First-principles data

Within PBEsol, NbW2Pt2Si6 [Cm, #8] is found to have a unit-cell volume of 315.3 Å³, a number of atoms in the cell of 22 and a volume per atom of 14.33 Å³. MnPt6Zn5 [Cmmm, #65] was studied in PBEsol (remark: not the ground state), where its volume of the unit cell equals 336.0 Å³ and its number of atoms in the cell equals 24. Within r²SCAN, Rb2NaGdH6 [Fm-3m, #225] is found to have a cell volume (40 atoms) of 751.6 Å³ and a volume per atom of 18.79 Å³. Within r²SCAN, Ba2SrNBi [P4/mmm, #123] is found to have a cell volume V of 161.7 Å³ and a number of atoms in the cell of 5. Tl2AgCuTe2 [P4/nmm, #129] was studied in r²SCAN, where its volume of the unit cell equals 338.6 Å³ and its number of formula units Z equals 2. Cs2H2S [I4/mmm, #139] was studied in PET-OMAD-S (machine-learned potential), where its unit cell volume (10 atoms) equals 255.0 Å³. Within SCAN, ScGaN2 [P4/mmm] is found to have a unit-cell volume of 42.24 Å³ and a number of formula units Z of 1. TiW2NbCo8 [R3m, #160] was studied in PBEsol, where its unit cell volume (hexagonal axes, 36 atoms) equals 426.6 Å³. Within LDA, SmPd2Au3 [Imm2] is found to have a unit-cell volume of 211.9 Å³, a number of formula units Z of 2 and a volume per atom of 17.66 Å³. NaTa2C2F [P4/nmm, #129] was studied in r²SCAN, where its unit cell volume (Z = 2) equals 139.2 Å³ and its volume per atom equals 11.60 Å³. Within r²SCAN, CaGd3Tb4N8 [R-3m, #166] is found to have a unit-cell volume (hexagonal axes) of 724.8 Å³ and a number of formula units Z of 3. Within PET-OMat-S (machine-learned potential), Cs2AgScCl6 [P-3m1] is found to have a volume of the conventional unit cell of 320.2 Å³ and a number of atoms in the cell of 10. Within PBEsol, Hf2Si [I4/mcm, #140] is found to have a volume of the unit cell of 218.0 Å³, a number of formula units Z of 4 and a volume per atom of 18.17 Å³. NiFe [Pm-3m, #221] was studied in PBEsol, where its unit cell volume equals 22.32 Å³ and its number of atoms in the cell equals 2. Within SevenNet-0 (machine-learned potential), BaLuO6I [P312, #149] is found to have a volume of the conventional unit cell of 152.3 Å³ and a number of atoms in the cell of 9. As9F [R3, #146] was studied in r²SCAN+rVV10, where its unit cell volume (hexagonal axes) equals 2708 Å³ and its number of atoms in the cell equals 90. rhombohedral BiAlO3 was studied in HSE06+D3, where its volume of the conventional unit cell (hexagonal axes, Z = 6) equals 320.7 Å³. Within PBE, InGaS3 [Cmc2_1, #36] is found to have a conventional cell volume of 508.6 Å³ and a number of atoms in the cell of 20. B1 YS was studied in LDA, where its unit cell volume (Z = 4) equals 158.8 Å³. ScTi2Pd8 [C2/m, #12] was studied in r²SCAN, where its unit cell volume equals 338.4 Å³ and its number of formula units Z equals 2. Within SevenNet-0 (machine-learned potential), Fe2RhNi5 [Pmmm] is found to have a unit cell volume of 92.09 Å³, a number of atoms in the cell of 8 and a volume per atom of 11.51 Å³. Within r²SCAN, Ti4Ni2As3 [Amm2, #38] is found to have a unit cell volume (Z = 2) of 258.7 Å³. HfSiS [P4/nmm, #129] was studied in PBEsol, where its cell volume equals 97.14 Å³ and its number of formula units Z equals 2. YPdP [F-43m] was studied in TPSS, where its conventional cell volume (12 atoms) equals 243.4 Å³ and its volume per atom equals 20.29 Å³. Within r²SCAN+rVV10, Zn4Ge3Se10 [I-42d, #122] is found to have a volume of the conventional unit cell of 1653 Å³ and a number of formula units Z of 4. MgGa2Se3Te [P1, #1] was studied in r²SCAN, where its volume of the unit cell equals 191.6 Å³ and its number of formula units Z equals 1. CsKNa2Te2 [Pmma] was studied in r²SCAN, where its cell volume V equals 457.2 Å³ and its number of atoms in the cell equals 12. MoSeTe [P-6m2, #187] was studied in rev-vdW-DF2, where its volume of the conventional unit cell equals 136.8 Å³, its number of atoms in the cell equals 6 and its volume per atom equals 22.79 Å³. Within r²SCAN, CaGaSiH [P3m1, #156] is found to have a unit cell volume of 68.12 Å³ and a number of formula units Z of 1. Within r²SCAN, ZrSb [P6_3/mmc, #194] is found to have a conventional cell volume (4 atoms) of 102.2 Å³. Within PBE+U, MgZn3Cr8O16 [Cm] is found to have a cell volume of 608.2 Å³ and a number of formula units Z of 2. Within r²SCAN, YbMgC3 [C2/m] is found to have a unit cell volume of 270.6 Å³ and a number of formula units Z of 4.